Calculated properties

- CoRuNi16 in C2/m: HSE12s (remark: another spin order may be lower) magnetic moment 17.24 μB per formula unit
- BaMnPbBi in Imm2: DFT (r2SCAN) total spin moment per formula unit 0.08 μB
- B1 plutonium monoantimonide: DFT-PBEsol (remark: other calculations of this phase find no net moment) total magnetic moment 5.02 μB per formula unit
- TiClF3 in I4_1/a: DFT (r2SCAN) total magnetic moment per formula unit 0.00 μB
- MgZn4CoO6 in P3m1: RPBE (remark: not the ground state) magnetic moment per formula unit 3.01 μB
- MnNi5 in P2/m: WC net magnetic moment per formula unit 5.98 μB
- Ba3AlSb3 in Cmce: r2SCAN+rVV10 net magnetic moment 0.00 μB/formula unit
- CuCoPd2As2 in P-4m2: TM (remark: another spin order may be lower) magnetic moment 0.69 μB per formula unit
- Mg2Ti(CN2)N2 in I-4m2: r2SCAN+rVV10 total spin moment 0.00 μB per formula unit
- NaBe4P3 in P4/mmm: r2SCAN+rVV10 total spin moment per formula unit 0.00 μB
- CeFe(PO4)2 in P-3: r2SCAN+U net magnetic moment 0.00 μB/formula unit
- TiMoCo4 in R-3m: WC (remark: another spin order may be lower) net moment per formula unit 2.29 μB